Calculated properties

VPd2Pt [P4/mmm] | r2SCAN | N(E_F) with SOC 0.91 per eV per atom
NpHTeI [R3m] | r2SCAN+rVV10 | N(E_F) with SOC 0.48 per eV per atom